Computed values

| Crystal | Method | Remark | Result |
|---|---|---|---|
| melt-quenched amorphous Ge28.6Si3.4La1.7O66.4 | r2SCAN+rVV10 | a learned potential made the glass | average Born dynamical charge of germanium 3.34 e; average Born dynamical charge of lanthanum 3.93 e; average Born dynamical charge of oxygen -1.71 e; average Born dynamical charge of silicon 3.32 e |
| melt-quenched amorphous Ta20.4Al8.5Ti2.5O68.7 | r2SCAN+rVV10 | a learned potential made the glass | average Born dynamical charge of aluminum 3.23 e; average Born dynamical charge of oxygen -2.32 e; average Born dynamical charge of tantalum 5.85 e; average Born dynamical charge of titanium 4.83 e |